Simulation summary

According to GGA-PBEsol, tetragonal La2PtN2 (I4/mmm) has a unit cell volume (10 atoms) of 173.3 Å³ and a volume per atom of 17.33 Å³. At the HISS level, VPtNi (P-6m2) shows a volume of the conventional unit cell of 37.97 Å³ and a number of formula units Z of 1. At the GGA-PBE level, trigonal RuNb2N3 (P-3m1) shows a cell volume V of 62.65 Å³ and a number of atoms in the cell of 6. At the MACE-MPA-0 (machine-learned potential) level, cristobalite-type germanium dioxide (P41212) shows a volume of the unit cell (Z = 4) of 193.2 Å³. According to GGA-PBE, CrFePt3Ni3 (P-4m2) has a cell volume (8 atoms) of 105.4 Å³. At the LDA level, tetragonal iodine (I4/mmm) shows a volume of the conventional unit cell (2 atoms) of 70.98 Å³. According to WC, hcp lutetium has a unit cell volume of 54.57 Å³ and a number of atoms in the cell of 2. According to r²SCAN+rVV10, monoclinic Cs3CaCe2S6 (C2/m) has a unit cell volume of 726.2 Å³ and a number of formula units Z of 2. At the r²SCAN level, hexagonal GdHg3Tl2 (P6322) shows a unit-cell volume (12 atoms) of 319.0 Å³. At the optB88-vdW level, monoclinic MoTiSiGe3 (C2) shows a unit cell volume (Z = 2) of 190.3 Å³. At the GGA-PBEsol level, cubic manganese ditelluride (Pa-3) shows a cell volume V (Z = 4) of 247.2 Å³. According to r²SCAN, LaPd4In2 (I4/mmm) has a unit-cell volume of 269.8 Å³, a number of atoms in the cell of 14 and a volume per atom of 19.27 Å³. According to HISS, rhombohedral strontium manganite (R-3c) (remark: not the ground state; doubtful) has a volume of the unit cell (hexagonal axes) of 320.2 Å³ and a number of formula units Z of 6. According to r²SCAN, orthorhombic potassium disilicate (Cmme) has a unit cell volume of 616.0 Å³ and a number of atoms in the cell of 36. According to HSE, cubic InSnSb (F-43m) has a unit-cell volume (Z = 4) of 369.3 Å³. According to r²SCAN+rVV10, hexagonal CaCu (P63/mmc) has a cell volume V (8 atoms) of 209.4 Å³ and a volume per atom of 26.18 Å³. At the GGA-PBEsol level, cubic Li4ZnCdCl8 (F-43m) shows a cell volume of 1131 Å³ and a number of formula units Z of 4. According to r²SCAN, hexagonal Sc2SiBSe (P63/mmc) has a unit cell volume (10 atoms) of 158.0 Å³. According to r²SCAN, orthorhombic Lu3Os (Pnma) has a unit cell volume of 389.4 Å³ and a number of atoms in the cell of 16. According to GGA-PBE, Sb4Si3O12 (P-43m) has a cell volume V of 485.3 Å³, a number of formula units Z of 1 and a volume per atom of 25.54 Å³. At the LDA level, hexagonal SnZnSSe (P-6m2) shows a volume of the conventional unit cell of 219.8 Å³, a number of atoms in the cell of 8 and a volume per atom of 27.47 Å³. According to GGA-PBEsol, orthorhombic lead orthosilicate (Pnma) has a cell volume V (Z = 4) of 419.9 Å³. At the MACE-MPA-0 (machine-learned potential) level, tetragonal TaSe4 (P4/mcc) shows a unit cell volume (10 atoms) of 229.7 Å³. According to HSE, trigonal LaInGa (P3m1) has a volume of the conventional unit cell (3 atoms) of 80.57 Å³. According to GGA-PBEsol, orthorhombic Mg4MoTeO10 (Amm2) has a unit cell volume (Z = 2) of 386.3 Å³. According to LDA, PbBi2O6 (P-31m) has a unit cell volume of 138.3 Å³, a number of formula units Z of 1 and a volume per atom of 15.37 Å³. At the GGA-PBE level, rock salt tin monosulfide (Fm-3m) shows a unit cell volume of 199.8 Å³, a number of formula units Z of 4 and a volume per atom of 24.97 Å³. At the r²SCAN level, cubic V6PdGa (Pm-3) shows a unit cell volume of 108.8 Å³ and a number of formula units Z of 1. According to r²SCAN, tetragonal PtPd3 (I4/mmm) has a volume of the conventional unit cell of 119.8 Å³, a number of atoms in the cell of 8 and a volume per atom of 14.98 Å³. At the PET-OMAD-S (machine-learned potential) level, hexagonal molybdenum monoarsenide (P-6m2) shows a volume of the unit cell of 31.47 Å³ and a number of atoms in the cell of 2. At the GGA-PBEsol level, monoclinic RhCo4Pt3 (C2/m) shows a cell volume V of 205.3 Å³, a number of formula units Z of 2 and a volume per atom of 12.83 Å³. According to r²SCAN, tetragonal Co4NiCd5 (P4/mmm) has a conventional cell volume (10 atoms) of 154.7 Å³.